First-principles data

According to r²SCAN+U, Co2 Fe3 O24 P6 Te1 [P1] has a m_h* at 15° from [1−10] of 6.9 m0, a m_h* at 15° from [10−1] of 7.1 m0 and a m_h* at 2° from [111] of 10 m0.